Calculated properties

Formula; Space group; System; Method; Remark; Result
rhombohedral NpHAt2; R3m; -; r2SCAN+rVV10; -; "electron density-of-states effective mass 2.9 m_e; effective density of states in the conduction band at 300 K 1.2e+20 cm⁻³; gap to the next-higher conduction band in the same spin channel 0.00 eV; hole effective mass mh* 11 m_e; mh* (DOS) 10 m_e; effective density of states at the valence band edge at 300 K 8.1e+20 cm⁻³"
monoclinic Sc3Mg4Si8O24; P2; -; DFT-HSE06; -; theoretical band gap in one spin channel 6.76 eV
half-Heusler CoHfSb; -; O-for-Sb substitution (OSb), optimal growth conditions for forming the defect; r2SCAN with HSE06 band edges; further charges may be stable; "E_form at the VBM (q = +1) 6.29 eV; E_form at the VBM (q = 0) 6.08 eV; E_form at the VBM (q = -1) 6.76 eV; E_form at the VBM (q = -2) 7.75 eV; E_form at the VBM (q = -3) 8.95 eV"
rhombohedral Tl2Li5; R-3m; -; DFT-r2SCAN; -; theoretical energy gap 0.00 eV
orthorhombic MoTiHf4; Amm2; -; DFT-r2SCAN; -; cell volume per atom 20.3 Å3/atom
tetragonal Mg3GeTe4; I-42m; -; r2SCAN+rVV10; -; "energy above the convex hull 115 meV/atom; E_coh 3.11 eV per atom; mass per unit volume 3.96 g cm⁻³; formation energy with SOC -0.666 eV per atom"
orthorhombic NbCu2KS4; Ama2; -; r2SCAN with spin–orbit coupling; -; intrinsic thermopower at 900 K 237 μV K⁻¹
tetragonal ZnSr3ON2; P4/mmm; -; r2SCAN shifted to the HSE06 gap; -; "refractive index extrapolated to infinite wavelength 2.24; ε∞ 5.03; refractive index n (λ = 589 nm) 2.49; long-wavelength birefringence 0.428; birefringence at a wavelength of 589 nm 0.733; photon energy at which the direct absorption coefficient reaches 1 μm⁻¹ 2.30 eV"
triclinic C22H42Si2; P-1; -; r2SCAN+rVV10; -; "hole effective mass mh* at 4° from [010] 1.0 m_e; hole effective mass mh* at 6° from [100] 7.9 m_e"
C14H14CdN4S2; P21/c; -; r2SCAN with spin–orbit coupling; -; r2SCAN-calculated gap including spin-orbit effects 3.92 eV
Hg0.3125Zn0.6875Se0.9375Te0.0625–Hg0.375Zn0.625S0.375Se0.625 heterointerface (substrate: ZnSe(001)); -; -; HSE06 with spin–orbit coupling; -; "conduction band lineup (Hg0.375Zn0.625S0.375Se0.625 measured from Hg0.3125Zn0.6875Se0.9375Te0.0625) -0.099 eV; valence band lineup (Hg0.3125Zn0.6875Se0.9375Te0.0625 measured from Hg0.375Zn0.625S0.375Se0.625) 0.290 eV; theoretical Eg(Hg0.3125Zn0.6875Se0.9375Te0.0625) 1.158 eV; theoretical Eg(Hg0.375Zn0.625S0.375Se0.625) 1.349 eV"
Ba2Pt4ZnSb3; P-4m2; -; DFT-r2SCAN; -; electronic density of states at the Fermi level N(EF) 0.44 per eV per atom
orthorhombic AlBN2; Pmc21; -; AM05; -; theoretical minimum vertical band gap 4.614 eV
CsCl-type FeCo; -; ε_biax = +2.4% in the (110) plane; MACE-MPA-0 (machine-learned potential); -; "E(ε) − E(0) 16.63 meV/atom; average in-plane stress (tensile positive) 9.080 GPa"
tetragonal PdCoFe2N; P4/mmm; -; DFT-r2SCAN; -; "volume-normalized absorption cross section of a small nanosphere in water (400–700 nm) 14 μm²/μm³; volume-normalized absorption cross section of a small nanosphere in water (700–1350 nm) 4.7 μm²/μm³"
orthorhombic In2Ag3Ba3; Cmcm; -; DFT-r2SCAN; -; "plasma frequency 2.18 eV; root-mean-square Fermi velocity 2.86 ×10⁵ m/s; λ × ρ0 32.3 ×10⁻¹⁶ Ω m²; lowest Drude plasma frequency 1.99 eV; maximum plasma frequency 2.36 eV; resistivity × MFP along the best axis 26.2 ×10⁻¹⁶ Ω m²"
monoclinic ZrCoTlSe3; P21/m; -; r2SCAN+rVV10; -; cell volume per atom 24.4 Å3/atom
ZnO; R3m; -; r2SCAN with spin–orbit coupling; The undoped crystal's own electrons and holes change the coefficient by 10 μV/K or more up to 10¹⁸ per cm³ at 900 K, and the second set's often at heavier doping and lower temperature too. Those values hang on the gap, and on giving electrons and holes the same relaxation time. r2SCAN usually makes a gap too narrow. HSE06 gives these bands a gap of 2.47 eV; ni(900 K) 4.7e+16 cm⁻³
orthorhombic SnAu2Ag3; Fddd; -; DFT-r2SCAN; -; electronic density of states at the Fermi level N(EF) 0.26 per eV per atom
orthorhombic Pt3PdLa4; Pmm2; -; DFT-r2SCAN; -; "La 5d PDOS at EF (states/eV/La atom) 0.91; La 4f PDOS at EF (states/eV/La atom) 0.092; Pd 4d PDOS at EF (states/eV/Pd atom) 0.097; Pt 5d PDOS at EF (states/eV/Pt atom) 0.11"
tetragonal neptunium disilicide (NpSi2); I41/amd; -; DFT-r2SCAN; -; N(EF) with SOC 0.77 per eV per atom
triclinic C17H12BrFN2O2; P-1; -; r2SCAN+rVV10 shifted to the HSE06 gap; -; "index of refraction at 42° to the a-axis for a wavelength of 589 nm 1.72; n(589 nm) at 44° from the b axis 1.90; RI at 589 nm (39° from the c axis) 2.29"
La3Rh; Pnma; -; DFT-r2SCAN; -; total magnetic moment per atom 0.15 μ_B/atom
triclinic Tc2NiCsO8; P-1; -; r2SCAN+U; -; "magnetic polarization J 0.055 T; DOS spin polarization at EF -100 %"
α-gallium(III) nitride; -; Ge–B complex (GeGa–BGa); DFT-HSE06; -; Eb ((B_Ga–Ge_Ga)⁺ from B_Ga⁰ + Ge_Ga⁺, isolated defects minus complex) -0.03 eV
orthorhombic MgGe2Se5; P2221; -; r2SCAN+rVV10; -; formation energy from the elements -0.58 eV per atom
In3GaP4; P-43m; holes; HSE06 with spin–orbit coupling; -; "maximum power factor per unit relaxation time (PF/τ) at 300 K 14 ×10¹⁰ W/(m K² s); maximum power factor per unit relaxation time (PF/τ) at 600 K 42 ×10¹⁰ W/(m K² s); maximum power factor per unit relaxation time (PF/τ) at 900 K 76 ×10¹⁰ W/(m K² s)"
orthorhombic W2NbGe2Si4; Fmm2; -1.5% strain applied along the [010] axis; DFT-r2SCAN; -; "distance from Si to its farthest first-shell neighbor 2.708 angstrom; mean ε_trans 0.295 %"
half-Heusler PbNiTi; F-43m; -; DFT-r2SCAN; -; "mass per unit volume 9.64 g cm⁻³; energy above the convex hull of competing phases -31 meV/atom; E_coh 4.35 eV per atom"
orthorhombic SnAg2BaS4; I222; -; r2SCAN with spin–orbit coupling; The undoped crystal's own electrons and holes change the coefficient by 10 μV/K or more up to 10¹⁸ per cm³ at 900 K, and the second set's often at heavier doping and lower temperature too. Those values hang on the gap, and on giving electrons and holes the same relaxation time. r2SCAN usually makes a gap too narrow. HSE06 gives these bands a gap of 1.38 eV; "ni(600 K) 7.6e+15 cm⁻³; ni(900 K) 2.1e+17 cm⁻³"
antiperovskite InLa3O; Pm-3m; +2.25% strain applied along the [110] axis; DFT-r2SCAN; -; lowest optical phonon frequency at Γ (imaginary shown as negative) 77.63 1/cm
trigonal Pb3SSe2; P-3m1; -; DFT-PBEsol; -; formation energy from the elements -0.54 eV per atom